Simulation summary

crystal, space group, functional, result
Y2Ti2SiO9, "C2/m, monoclinic", r²SCAN shifted to the HSE06 gap, index of refraction along c at a wavelength of 589 nm 2.03; n(589 nm) for E ⊥ bc 2.11; refractive index along the b axis at 589 nm 2.13
Li2ScTiO4, "Imm2, orthorhombic", r²SCAN+U shifted to the HSE06 gap, n_a(589 nm) 2.10; refractive index along the b axis at 589 nm 2.16; index of refraction along c at a wavelength of 589 nm 2.08
Cs2RbFe(CN)6, "P2_1/c, monoclinic", r²SCAN shifted to the HSE06 gap, refractive index along the b axis at 589 nm 1.58; refractive index at 589 nm at 14° to the c axis 1.59; index of refraction at 589 nm along a principal axis tilted 20° from a 1.60
Rb3K2NpS6, "C2/m, monoclinic", r²SCAN+rVV10 shifted to the HSE06 gap, refractive index along the b axis at 589 nm 2.59; index of refraction at 589 nm along a principal axis tilted 17° from a 2.59; refractive index at 589 nm at 36° to the c axis 2.64
K4OF2, "Pbam, orthorhombic", r²SCAN shifted to the HSE06 gap, n_a(589 nm) 1.57; refractive index along the b axis at 589 nm 1.56; index of refraction along c at a wavelength of 589 nm 1.54
KZnCrTe3, "P2_1/m, monoclinic", r²SCAN+rVV10 shifted to the HSE06 gap, refractive index along the b axis at 589 nm 2.75; refractive index at 589 nm at 11° to the c axis 2.94; index of refraction at 589 nm along a principal axis tilted 31° from a 3.28
TlAcW2O8, "C2/c, monoclinic", r²SCAN shifted to the HSE06 gap, index of refraction at 589 nm for light polarized perpendicular to the ab-plane 2.15; n_a(589 nm) 2.18; refractive index along the b axis at 589 nm 2.21
Dy2GeAt2, "R-3m, rhombohedral", r²SCAN+rVV10 shifted to the HSE06 gap, ordinary-ray index of refraction at a wavelength of 589 nm 2.57; index of refraction along c at a wavelength of 589 nm 3.42
Sr2Cu2FeAlO7, Ima2, r²SCAN+U shifted to the HSE06 gap, n_a(589 nm) 1.94; refractive index along the b axis at 589 nm 2.27; index of refraction along c at a wavelength of 589 nm 2.27
K2BiScTe4, "P2/m, monoclinic", r²SCAN shifted to the HSE06 gap with spin–orbit coupling, n(589 nm) nearly ⊥ ab 3.21; refractive index along the b axis at 589 nm 3.95; index of refraction at 589 nm along a principal axis tilted 4° from a 4.85
KIrBeH6, "P312, trigonal", r²SCAN shifted to the HSE06 gap with spin–orbit coupling, ordinary-ray index of refraction at a wavelength of 589 nm 2.05; index of refraction along c at a wavelength of 589 nm 1.86
Fr3O4At, Imm2, r²SCAN+rVV10 shifted to the HSE06 gap, n_a(589 nm) 1.94; refractive index along the b axis at 589 nm 2.06; index of refraction along c at a wavelength of 589 nm 1.90
Cs2CdThO4, "P2/m, monoclinic", r²SCAN shifted to the HSE06 gap, n(589 nm) nearly ⊥ ab 1.95; index of refraction at 589 nm along a principal axis tilted 6° from a 2.01; refractive index along the b axis at 589 nm 2.03
MnGa2MoO6, C2/c, r²SCAN+U shifted to the HSE06 gap, refractive index along the b axis at 589 nm 2.08; index of refraction at 589 nm along a principal axis tilted 28° from a 2.12; refractive index at 589 nm at 37° to the c axis 2.56
KCaMoF6, P-31c, r²SCAN+U shifted to the HSE06 gap, ordinary-ray index of refraction at a wavelength of 589 nm 1.48; index of refraction along c at a wavelength of 589 nm 1.45
U2S3I2, C2/m, r²SCAN+rVV10 shifted to the HSE06 gap, refractive index along the b axis at 589 nm 2.77; index of refraction at 589 nm along a principal axis tilted 4° from a 2.93; n(589 nm) nearly ⊥ ab 3.38
SrSbS2F, P4/nmm, r²SCAN+rVV10 shifted to the HSE06 gap, ordinary-ray index of refraction at a wavelength of 589 nm 2.01; index of refraction along c at a wavelength of 589 nm 2.71
TlNpBr6, "C2/m, monoclinic", r²SCAN+rVV10 shifted to the HSE06 gap, refractive index along the b axis at 589 nm 2.35; n(589 nm) nearly ⊥ ab 2.45; index of refraction at 589 nm along a principal axis tilted 8° from a 2.65
FrRbAs3, "Fmmm, orthorhombic", r²SCAN+rVV10 shifted to the HSE06 gap, n_a(589 nm) 1.68; refractive index along the b axis at 589 nm 1.99; index of refraction along c at a wavelength of 589 nm 0.85
Ca2MgSn3Te6, "C2/m, monoclinic", r²SCAN+rVV10 shifted to the HSE06 gap, index of refraction at 589 nm along a principal axis tilted 25° from a 4.38; refractive index at 589 nm at 39° to the c axis 4.60; refractive index along the b axis at 589 nm 4.72
La2Zr2O5Te2, "I4/mmm, tetragonal", r²SCAN+rVV10 shifted to the HSE06 gap, ordinary-ray index of refraction at a wavelength of 589 nm 2.75; index of refraction along c at a wavelength of 589 nm 2.65
BiInS3, "Pnma, orthorhombic", r²SCAN shifted to the HSE06 gap with spin–orbit coupling, n_a(589 nm) 3.41; refractive index along the b axis at 589 nm 3.65; index of refraction along c at a wavelength of 589 nm 3.86
Zn2AsAt, "I-42d, tetragonal", r²SCAN+rVV10 shifted to the HSE06 gap, ordinary-ray index of refraction at a wavelength of 589 nm 3.10; index of refraction along c at a wavelength of 589 nm 3.12
Ag2MnF8, "P-3m1, trigonal", r²SCAN+U shifted to the HSE06 gap, ordinary-ray index of refraction at a wavelength of 589 nm 1.92; index of refraction along c at a wavelength of 589 nm 4.50
Bi2CoTiO6, R3, r²SCAN+U shifted to the HSE06 gap, ordinary-ray index of refraction at a wavelength of 589 nm 2.60; index of refraction along c at a wavelength of 589 nm 2.47
K5Tl3O, "Cmcm, orthorhombic", r²SCAN shifted to the HSE06 gap with spin–orbit coupling, n_a(589 nm) 2.81; refractive index along the b axis at 589 nm 2.85; index of refraction along c at a wavelength of 589 nm 2.66
C14H11O4Rb, C2/c, r²SCAN+rVV10 shifted to the HSE06 gap, refractive index along the b axis at 589 nm 1.65; refractive index at 589 nm at 20° to the c axis 1.76; index of refraction at 589 nm along a principal axis tilted 11° from a 1.93
ZnInMoO4, "Imma, orthorhombic", r²SCAN+U shifted to the HSE06 gap, n_a(589 nm) 2.20; refractive index along the b axis at 589 nm 2.24; index of refraction along c at a wavelength of 589 nm 2.19
RbLiPr2S4, "Cmcm, orthorhombic", r²SCAN+rVV10 shifted to the HSE06 gap, n_a(589 nm) 2.41; refractive index along the b axis at 589 nm 2.34; index of refraction along c at a wavelength of 589 nm 2.37
B3N3H3Br3, "Pnma, orthorhombic", r²SCAN+rVV10 shifted to the HSE06 gap, n_a(589 nm) 1.76; refractive index along the b axis at 589 nm 1.81; index of refraction along c at a wavelength of 589 nm 1.66
Cs2TeO4, Pnma, r²SCAN shifted to the HSE06 gap, n_a(589 nm) 1.71; refractive index along the b axis at 589 nm 1.69; index of refraction along c at a wavelength of 589 nm 1.69
Li2PdRh2O6, "C2/m, monoclinic", r²SCAN shifted to the HSE06 gap, index of refraction at 589 nm for light polarized perpendicular to the ab-plane 2.48; n_a(589 nm) 3.37; refractive index along the b axis at 589 nm 3.52